Formula	Space group	Method	Net moment [μB/atom]
Cd3V2O8	Cmce	HSE06 hybrid DFT	0.00
Au1 Bi2 Hf5	Cmcm, #63	r²SCAN+rVV10	0.00